DFT results

Compound & Symmetry & System & Functional & Remark & Result \\
\hline
YSnF7 & P21 & - & DFT (r2SCAN) & - & yttrium electric field gradient (Vzz) 4.90 ×10²¹ V/m²; (Vxx − Vyy)/Vzz at the Y site 0.63; tin electric field gradient (Vzz) -2.47 ×10²¹ V/m²; (Vxx − Vyy)/Vzz at the Sn site 0.78 \\
film of fcc Ni(100) on α-B6O(01-12) & - & - & r2SCAN+rVV10 & this method failed a lab check: work of separation & interface separation energy 3.54 J m⁻² \\
ordered BaPd2As1.5P0.5 & P-4m2 & - & DFT (r2SCAN) & - & absorption cross section per unit volume of a small sphere in water from 400 to 700 nm 29 μm²/μm³; absorption cross section per unit volume of a small sphere in water from 700 to 1350 nm 6.8 μm²/μm³ \\
La2Rh2Au & Cmmm & - & PBEsol+SOC & - & TCR at 300 K 0.34 % per K; resistivity ρ at T = 77 K 14 μΩ·cm; lowest 8 nm nanowire resistivity among the three axes at 300 K 57 μΩ·cm; current-weighted MFP at 300 K 4.0 nm; Drude relaxation time at 300 K 6.9 fs; electronic heat conductivity λe at 300 K by the Wiedemann–Franz–Lorenz law 12 W m-1 K-1 \\
amorphous Al0.7P0.3O1.8 on top of InAs & - & - & r2SCAN with hybrid band edges & a learned potential made the glass; this method failed its lab check & CBO (insulator − the semiconductor) 4.582 eV; VBO (semiconductor − the insulator) 3.776 eV \\
LaTaO4 (lanthanum orthotantalate) & I41/a & under 1.5 GPa pressure & hybrid DFT (HSE06) & - & calculated minimum vertical band gap 6.536 eV \\
(11-20)-oriented SiSF8 surface & R3 & - & r2SCAN+rVV10 & - & surface energy 0.07 J m⁻² \\
K2MnCr2Te6 & C2/m & - & r2SCAN+rVV10 & - & plasma energy 0.76 eV; √⟨v_F²⟩ 1.75 ×10⁵ m/s; λ × ρ0 171 ×10⁻¹⁶ Ω m²; plasma frequency along the direction where it is lowest 0.42 eV; maximum Drude plasma frequency 0.89 eV; product of bulk resistivity and mean free path (ρ0λ) along the optimal axis 132 ×10⁻¹⁶ Ω m² \\